Calculated properties

triclinic GdPS3Se [No. 2] / hybrid DFT (HSE06) / theoretical electronic band gap 2.7 eV
MgCd2ZnSe4 [I-4], holes / HSE06 with spin–orbit coupling / peak relaxation-time-normalized power factor at 600 K with S at least 100 μV K⁻¹ in absolute value 25 ×10¹⁰ W/(m K² s)
trigonal BeMgTe4Zn2 [No. 156], neutral beryllium antisite on the zinc site (BeZn) (site 1 of 2), 32-atom cell, from the pure elements / hybrid DFT (HSE06) (remark: doubtful: it includes the strain energy of another functional's geometry) / formation enthalpy 0.4 eV
orthorhombic AgAl4Ir2Ni [No. 65] / vdW-DF2 / atomic volume 15 A^3/atom
rhombohedral ClErH [No. 166] / r²SCAN+rVV10 / principal EFG component Vzz at the H site 0.04 ×10²¹ V/m² / principal EFG component Vzz at the Cl site -0.18 ×10²¹ V/m² / (Vxx − Vyy)/Vzz at the Cl site 0.00 / Cl NQCC (absolute value) 0.352 MHz / frequency of the uppermost Cl NQR line 0.176 MHz
Ni3Pt7Cu2 [Fmmm] / r²SCAN with spin–orbit coupling / MAE/V 1.59 MJ/m³ / magnetic anisotropy ΔE 0.54 meV per magnetic atom / anisotropy field Ba 13 T / hardness parameter κ 4.48 / theoretical (BH)_max 20 kJ/m³ / μ₀M_spin 0.32 T
film of rhombohedral KYS2 (10-14) on cubic Ge (110) / r²SCAN+rVV10 / W_sep 0.580 J/m2 / shortest nearest-neighbor distance across the interface 2.45 Å / dipole-induced potential shift at the interface -1.45 eV
rhombohedral Cs6I4S [No. 167] / r²SCAN+rVV10 / modulus of rigidity 6 GPa / elastic modulus 14 GPa